Calculated properties

crystal & method & remark & paramagnet's power factor at 600 K by DMFT [μW/(cm K²)] & paramagnet's electronic thermal conductivity at 600 K by DMFT [W/(m K)] \\
\hline
eta-Co3NW3 & r2SCAN+DMFT at 600 K with a fixed double counting & with mostly assumed scattering & 0.0 & 20.7 \\